{"compound": "Sc9Ni5Ge8", "space_group": "Immm", "method": "DFT (r2SCAN)", "unit-cell volume (Z = 2) [Å³]": 742.3, "volume per atom [Å³]": 16.87}
{"compound": "RuOs3P2O10", "space_group": "C2/m", "method": "DFT-PBEsol", "unit-cell volume (Z = 2) [Å³]": 368.0}
{"compound": "Au4In7Cu", "space_group": "P-43m", "method": "DFT-PBEsol", "unit-cell volume [Å³]": 267.8, "number of formula units Z": 1}
{"compound": "Ca2ZnIrO6", "space_group": "C2/m", "method": "DFT (r2SCAN)", "unit-cell volume [Å³]": 232.6, "number of formula units Z": 2, "volume per atom [Å³]": 11.63}
{"compound": "Ge3Te2Se", "space_group": "P3m1", "method": "r2SCAN+D4", "unit-cell volume (Z = 2) [Å³]": 316.8}
{"compound": "LiCuCO3", "space_group": "Ibca", "method": "DFT (r2SCAN)", "unit-cell volume [Å³]": 508.8, "number of formula units Z": 8}
{"compound": "CsRb3Se2", "space_group": "P-4m2", "method": "r2SCAN-L", "unit-cell volume [Å³]": 266.9, "number of atoms in the cell": 6}
{"compound": "Ca2Pt3Si", "space_group": "R-3m", "method": "MS2", "unit-cell volume (hexagonal axes) [Å³]": 319.7, "number of atoms in the cell": 18}
{"compound": "Ba2CeYTi2N6", "space_group": "P21", "method": "DFT (r2SCAN)", "unit-cell volume (Z = 2) [Å³]": 407.3, "volume per atom [Å³]": 16.97}
{"compound": "TlOs(SO4)2", "space_group": "C2/m", "method": "DFT (r2SCAN)", "unit-cell volume (24 atoms) [Å³]": 347.3}
{"compound": "Al4PAs3", "space_group": "Amm2", "method": "GFN1-xTB (tight binding)", "unit-cell volume [Å³]": 344.7, "number of formula units Z": 2}
{"compound": "HfIr2In", "space_group": "P4/mmm", "method": "DFT-PBEsol", "unit-cell volume [Å³]": 66.65, "number of atoms in the cell": 4}